Simulation summary

[PBEsol] orthorhombic Al3InP3Sb in Pmm2 (remark: doubtful): hole effective mass (harmonic mean over directions) = 0.360 m0
[PBEsol] BiO2 in C2/c: average ε_∞ = 7.426, mean long-wavelength refractive index = 2.725
[PBEsol] monoclinic Rb2AcLaSe4 in P2/m, Y on the La site (Y_La), 1 out of 4: substitutional energy = 0.26 eV
[r2SCAN] orthorhombic AgAu4 in Immm: mean imaginary dielectric constant ε₂ due to interband transitions at wavelengths of 800 to 2500 nm = 11
[r2SCAN+rVV10] C15H16N2O4S in P-1: effective mass of electrons at an angle of 19° to the crystallographic b axis = 6.8 m0, electron m* at 11° relative to [10−1] = 13 m0
[r2SCAN+U+rVV10] trigonal TlBiVCl6 in P-31c: effective mass of electrons = 2.70 m0
[mTASK] monoclinic SnHgTeSe in Cm: hole effective mass (harmonic mean over directions) = 0.637 m0
[HSE06] trigonal LiYbGaF6 in P-31c: calculated smallest valence-to-conduction band separation at the same k-point = 1.86 eV, calculated band gap including spin-orbit coupling = 1.20 eV, calculated SOC-corrected minimum direct gap = 1.20 eV
[r2SCAN] ScRhIrIn in F-43m: bare conduction-electron plasma energy E_p = 3.06 eV, energy of the lowest plasmon mode = 13.51 eV, localized surface plasmon resonance quality factor −ε_1/ε_2 at 633 nm = 0.19, solar absorptivity of the opaque material = 44 %, light transmittance τ_v of a 10 nm layer = 31 %, mean imaginary dielectric constant ε₂ due to interband transitions at wavelengths of 800 to 2500 nm = 45
[r2SCAN+rVV10] monoclinic Y4CoAt5 in C2/m: electronic density of states at the Fermi level N(E_F) = 0.23 per eV per atom
[r2SCAN] orthorhombic Ca5LaPd6 in Cmmm: orbital-resolved DOS at E_F for Ca 3d (eV⁻¹ per Ca atom) = 0.19, orbital-resolved DOS at E_F for La 5d (eV⁻¹ per La atom) = 0.45, orbital-resolved DOS at E_F for La 4f (eV⁻¹ per La atom) = 0.034, orbital-resolved DOS at E_F for Pd 4d (eV⁻¹ per Pd atom) = 0.078
[r2SCAN+rVV10] TlLuSe2 in R-3m: effective mass of electrons in the (001) plane = 1.1 m0, electron effective mass along c = 0.57 m0